First-principles data

Formula & Symmetry & Method & Result \\
\hline
Ca$_3$ZnMnO$_6$ & R$\bar{3}$c & r²SCAN+rVV10 & conventional cell volume (hexagonal axes) 751.7 Å³; number of atoms in the cell 66 \\
PbSi6C & P-42m & r2SCAN & unit cell volume 151.3 Å³; number of formula units Z 1; volume per atom 18.91 Å³ \\